Computed values

PtS2Te2Ti [P3m1, no. 156] was studied in HSE06, where its net moment per formula unit equals 0.23 μB.

Within HSE06, GaO6Sr2Ta [I4/m, no. 87] is found to have a magnetic moment of 0.00 μB per formula unit.

AgAuTi [I4mm, no. 107] was studied in AM05, where its total spin moment equals 0.30 μB/formula unit.

Within r²SCAN, Ca3GaN [Pm-3m, no. 221] is found to have a total spin moment of 0.00 μB per formula unit.

GeLi2S4Zn [Pmn2_1, no. 31] was studied in r²SCAN, where its total spin moment per formula unit equals 0.00 μB.

Within LAK, AlCo2Mn [P4/mmm, no. 123] (remark: other calculations of this phase find no net moment) is found to have a magnetic moment of 4.12 μB per formula unit.

Within r²SCAN, Sc3ZnO [Cmcm] is found to have a net moment per formula unit of 0.00 μB.

Within r²SCAN+rVV10, wurtzite BrLi is found to have a total magnetic moment of 0.00 μB/formula unit.

KEuSiS4 [P21] was studied in r²SCAN, where its total spin moment equals 6.00 μB per formula unit.

AgBiTeI2 [P3m1] was studied in vdW-DF3-opt2, where its net moment per formula unit equals 0.00 μB.

Cu2HgS3SnTe [Cm, no. 8] was studied in HSE06, where its total spin moment equals 0.00 μB per formula unit.

Mg2Mn3O7 [P-1] was studied in r²SCAN, where its magnetic moment equals 0.00 μB/formula unit.